trigonal SnZrScC in P-3m1, no. 164, neutral carbon vacancy defect (Vac_{C}) (next to 6 Zr), pure-element reservoirs, 32-atom supercell / hybrid DFT (HSE06) (remark: doubtful: it includes the strain energy of another functional's geometry) / E_form: 3.3 eV
orthorhombic Hg3MgTe4 in Pmn21, no. 31, neutral tellurium on the mercury site (Te_{Hg}) (site 2 of 2), pure-element reservoirs, 32-atom supercell / PET-OMat-S (machine-learned potential) / E_form: 1.4 eV
tetragonal MnNb8 in I4/mmm, no. 139, neutral nitrogen in an interstitial position (N_{i}), Mn-rich environment, 27 atoms per supercell / DFT (r2SCAN) / E_form: -2.7 eV
perovskite IrSrO3 in Pnma, no. 62, neutral oxygen vacancy defect (Vac_{O}), O-rich chemical potentials / DFT (r2SCAN) / E_form: 3.4 eV
tetragonal Al5ZrSc2 in I4/mmm, no. 139, neutral interstitial zirconium (Zr_{i}), pure-element reservoirs, 32-atom supercell / r2SCAN+SOC (remark: doubtful: it includes the strain energy of another functional's geometry) / E_form: 2.3 eV
Ga6PSb5 in P3m1, neutral Ga vacancy (site 6 of 6), 36-atom cell, from the pure elements / vdW-DF2 (remark: doubtful: it includes the strain energy of another functional's geometry) / E_form: 0.3 eV
tetragonal Zn4LaMg8 in I4/mmm, no. 139, neutral zinc on the lanthanum site (Zn_{La}), pure-element reservoirs, 52-atom supercell / r2SCAN+SOC (remark: doubtful: it includes the strain energy of another functional's geometry) / E_form: 2.9 eV
hexagonal Au3CaLi2 in P63/mmc, no. 194, neutral calcium vacancy defect (Vac_{Ca}), Ca-rich chemical potentials / DFT (r2SCAN) / E_form: 2.5 eV
orthorhombic Pt5RuTi2 in Pbam, no. 55, neutral titanium on the platinum site (Ti_{Pt}) (site 3 of 3), pure-element reservoirs, 32-atom supercell / hybrid DFT (HSE06) (remark: doubtful: it includes the strain energy of another functional's geometry) / E_form: -0.5 eV
trigonal Cd3Ag2Mg3Ca4As8 in P3m1, no. 156, neutral calcium vacancy defect (Vac_{Ca}), Ca-rich chemical potentials / DFT (r2SCAN) / E_form: 5.0 eV
hexagonal Zr5GeSb3 in P63/mcm, no. 193, neutral zirconium vacancy defect (Vac_{Zr}), 4d position, fractional coordinates 1/3, 2/3, 0, zirconium-rich environment / DFT (r2SCAN) / E_form: 1.6 eV
monoclinic Pd6LaTe2 in Cm, no. 8, neutral palladium on the tellurium site (Pd_{Te}) (5-fold site), pure-element reservoirs, 36-atom supercell / r2SCAN+SOC (remark: doubtful: it includes the strain energy of another functional's geometry) / E_form: 2.4 eV
monoclinic Ba6NO3F2 in C2/m, no. 12, neutral oxygen vacancy defect (Vac_{O}) (site 1 of 2), pure-element reservoirs, 36-atom supercell / DFT-PBEsol / E_form: 6.0 eV
hexagonal GaV3C2 in P63/mmc, no. 194, neutral gallium vacancy defect (Va_{Ga}), pure-element reservoirs, 48-atom supercell / DFT-PBEsol / E_form: 2.5 eV